Simulation summary

formula	space group	functional	result
YGaF6	R-3	r²SCAN	lowest zone-center optical phonon frequency (negative if imaginary) 94.66 1/cm; one-third of the trace of the high-frequency dielectric tensor 2.073; isotropically averaged refractive index n(λ → ∞) 1.440; signed birefringence (nε − nω) 0.007
AuHgF5	C2/m	GGA-PBEsol	calculated density 6.927 g cm⁻³; a 10.46 angstrom